## KScO2 (No. 122)
HSE06 hybrid DFT results
total spin moment per formula unit: 0.00 μB

## Li3PdGa (No. 160)
DFT (PBEsol) results
net magnetic moment: 0.00 μB/formula unit

## NbPt5Si (No. 123)
DFT (PBEsol) results
total spin moment: 0.00 μB/formula unit

## FePd3 (R-3m)
DFT (PBEsol) results
net magnetic moment per formula unit: 4.22 μB

## NiMoF6 (No. 148)
DFT (PBE) results
magnetic moment: 0.00 μB per formula unit

## AgCr2BiBr8 (I422)
PBEsol+U results
remark: not the ground state
total spin moment per formula unit: 8.00 μB

## Ba3MnSb2O6 (No. 164)
r2SCAN meta-GGA results
remark: other calculations of this phase find no net moment
total spin moment per formula unit: 4.42 μB

## Sr2MnPt4Ga3 (No. 115)
r2SCAN meta-GGA results
net magnetic moment: 0.00 μB/formula unit

## Sr3Hf2O7 (No. 63)
r2SCAN meta-GGA results
total spin moment: 0.00 μB/formula unit

## Si3As4 (No. 215)
HSE06 hybrid DFT results
magnetic moment per formula unit: 0.00 μB

## V10Ge3Si3 (Fmm2)
DFT (PBEsol) results
total spin moment: 0.00 μB per formula unit

## Co5Ni3 (P4/mmm)
r2SCAN meta-GGA results
total magnetic moment: 11.34 μB/formula unit

## In2CuVS4 (Amm2)
DFT (PBEsol) results
remark: another spin order may be lower
net magnetic moment: 1.95 μB/formula unit

## Cu5ScO4 (No. 13)
r2SCAN meta-GGA results
total spin moment per formula unit: 0.00 μB

## Pt2Sc2O7 (No. 227)
r2SCAN meta-GGA results
magnetic moment per formula unit: 0.00 μB

## Mg4MnPd5 (P4/mmm)
DFT (PBEsol) results
remark: not the ground state
magnetic moment per formula unit: 4.31 μB

## Ga7AlSe20 (No. 8)
rev-vdW-DF2 results
net magnetic moment per formula unit: 0.00 μB

## PtSnO4 (No. 109)
r2SCAN meta-GGA results
total magnetic moment: 0.00 μB per formula unit

## WCu3 (No. 221)
DFT (PBEsol) results
remark: another spin order may be lower
net magnetic moment per formula unit: 0.88 μB

## TiAu3 (No. 59)
r2SCAN meta-GGA results
total spin moment: 0.00 μB/formula unit

## BaRh2Ge2 (No. 139)
r2SCAN+rVV10 results
magnetic moment: 0.00 μB/formula unit

## BaLuMn2O6 (P4/mmm)
LDA+U+SOC results
remark: another spin order may be lower
total magnetic moment: 6.6 μB per formula unit

## Y2AuNiO6 (No. 14)
PBE+U results
remark: another spin order may be lower
total magnetic moment per formula unit: 1.0 μB

## Lu3IrO7 (No. 11)
r2SCAN meta-GGA results
magnetic moment per formula unit: 0.00 μB